crystal & symmetry & functional & remark & result \\
\hline
tetragonal Fe2LaSi2 & I4/mmm, tetragonal & r2SCAN & - & net moment 0.00 μB/formula unit \\
cubic CoLu & Pm-3m, cubic & MS-PBEl & other calculations of this phase find no net moment & magnetic moment 0.51 μB/formula unit \\
hexagonal In3Y5La & P63/mcm, hexagonal & r2SCAN & - & net magnetic moment 2.62 μB per formula unit \\
rhombohedral CuLi3Br6 & R3, rhombohedral & PBEsol & another spin order may be lower & total magnetization per formula unit 2.0 Bohr magnetons \\
tetragonal NaKCs & P4/nmm, tetragonal & r2SCAN+rVV10 & - & net magnetic moment 0.00 μB per formula unit \\
VNiB2 & Pnma & PBE & - & magnetic moment 0.00 μB/formula unit \\
Au2SnO4 & C2/c & r2SCAN+rVV10 & - & net moment per formula unit 0.00 μB \\
rhombohedral BiSnMgLi5 & R3m, rhombohedral & PBE & - & net magnetic moment 0.00 μB per formula unit \\